Compound, Symmetry, Method, Result
KLiSe2, "I-42d, tetragonal", r²SCAN+rVV10, E_above_hull 115 meV atom⁻¹; cohesive energy Ec 3.00 eV per atom; electronic density of states at the Fermi level N(EF) 0.14 per eV per atom; bare electronic specific heat coefficient γ 1.28 mJ/(mol K²); ρ_calc 3.01 g/cm³
AlPt2RhZn2Zr3, "Amm2, orthorhombic", r²SCAN, E_above_hull 24 meV atom⁻¹; cohesive energy Ec 5.40 eV per atom; electronic density of states at the Fermi level N(EF) 0.57 per eV per atom; bare electronic specific heat coefficient γ 12.24 mJ/(mol K²); ρ_calc 9.86 g/cm³; formation enthalpy with spin-orbit coupling -0.907 eV per atom
AuNbRu, "Cmcm, orthorhombic", r²SCAN, E_above_hull 39 meV atom⁻¹; cohesive energy Ec 5.57 eV per atom; electronic density of states at the Fermi level N(EF) 0.42 per eV per atom; bare electronic specific heat coefficient γ 3.00 mJ/(mol K²); ρ_calc 13.26 g/cm³; formation enthalpy with spin-orbit coupling -0.198 eV per atom
Co2RuSc4, "R-3m, rhombohedral", r²SCAN, E_above_hull 169 meV atom⁻¹; cohesive energy Ec 4.77 eV per atom; electronic density of states at the Fermi level N(EF) 0.78 per eV per atom; bare electronic specific heat coefficient γ 12.88 mJ/(mol K²); ρ_calc 5.42 g/cm³
Ge4Ho2Nb3, "Pnma, orthorhombic", r²SCAN, E_above_hull 0.0 meV atom⁻¹; electronic density of states at the Fermi level N(EF) 0.33 per eV per atom; bare electronic specific heat coefficient γ 6.93 mJ/(mol K²); ρ_calc 8.88 g/cm³
Y3AgAl3Si2, P-62m, r²SCAN, E_above_hull 10 meV atom⁻¹; cohesive energy Ec 4.56 eV per atom; electronic density of states at the Fermi level N(EF) 0.42 per eV per atom; bare electronic specific heat coefficient γ 8.91 mJ/(mol K²); ρ_calc 4.75 g/cm³
AgBaNiP, "P4/nmm, tetragonal", r²SCAN, E_above_hull 126 meV atom⁻¹; cohesive energy Ec 3.87 eV per atom; electronic density of states at the Fermi level N(EF) 0.56 per eV per atom; bare electronic specific heat coefficient γ 5.24 mJ/(mol K²); ρ_calc 6.27 g/cm³
Co4Sn6Zr, "I-42m, tetragonal", r²SCAN, E_above_hull 131 meV atom⁻¹; cohesive energy Ec 4.03 eV per atom; electronic density of states at the Fermi level N(EF) 0.49 per eV per atom; bare electronic specific heat coefficient γ 12.8 mJ/(mol K²); ρ_calc 8.55 g/cm³; formation enthalpy with spin-orbit coupling -0.012 eV per atom
OP3S4Sc8, "R-3m, rhombohedral", r²SCAN, E_above_hull 89 meV atom⁻¹; cohesive energy Ec 5.62 eV per atom; electronic density of states at the Fermi level N(EF) 0.38 per eV per atom; bare electronic specific heat coefficient γ 14.2 mJ/(mol K²); ρ_calc 3.57 g/cm³
Ag2Ga3La3, "Cmcm, orthorhombic", r²SCAN, E_above_hull 37 meV atom⁻¹; cohesive energy Ec 3.82 eV per atom; electronic density of states at the Fermi level N(EF) 0.69 per eV per atom; bare electronic specific heat coefficient γ 13.04 mJ/(mol K²); ρ_calc 7.02 g/cm³
RhV2S4, C2/m, r²SCAN, E_above_hull 43 meV atom⁻¹; cohesive energy Ec 4.83 eV per atom; electronic density of states at the Fermi level N(EF) 0.46 per eV per atom; bare electronic specific heat coefficient γ 7.63 mJ/(mol K²); ρ_calc 4.93 g/cm³
YZnGe, P-6m2, r²SCAN, E_above_hull 25 meV atom⁻¹; cohesive energy Ec 3.91 eV per atom; electronic density of states at the Fermi level N(EF) 0.38 per eV per atom; bare electronic specific heat coefficient γ 2.67 mJ/(mol K²); ρ_calc 6.20 g/cm³